Calculated properties

Compound  Symmetry  Theory  Result
Fr₂PoS₂  Cmc2₁, no. 36  r2SCAN+rVV10  conventional cell volume 737.8 Å³; number of formula units Z 4; volume per atom 36.89 Å³
hexagonal close-packed Pd  -  DFT (PBEsol)  conventional cell volume 29.36 Å³; number of atoms in the cell 2